First-principles data

When SrMnAl11 (space group C2/m) is calculated with r2SCAN, the elastic constant C44 is 51.5 GPa, the elastic constant C55 is 42.4 GPa, the elastic constant C66 is 49.5 GPa, the elastic constant C15 is 0.1 GPa, the elastic constant C25 is -7.5 GPa and the elastic constant C35 is 3.8 GPa.

When Cu2ZnGeTeS3 (space group Cm) is calculated with r2SCAN, the elastic constant C44 is 45.8 GPa, the elastic constant C55 is 45.6 GPa, the elastic constant C66 is 20.6 GPa, the elastic constant C15 is -0.4 GPa, the elastic constant C25 is -0.6 GPa and the elastic constant C35 is 0.4 GPa.

We ran r2SCAN+rVV10 on CuC4N10H10Br2 (space group P-1) and found that its elastic constant C24 is -1.8 GPa, its elastic constant C25 is 4.7 GPa, its elastic constant C26 is -6.8 GPa, its elastic constant C34 is -8.5 GPa, its elastic constant C35 is -5.4 GPa and its elastic constant C36 is 2.9 GPa.

We ran r2SCAN on Fe3Zn2 (space group P-1) and found that its elastic constant C45 is -12.8 GPa, its elastic constant C46 is -11.3 GPa and its elastic constant C56 is 11.3 GPa.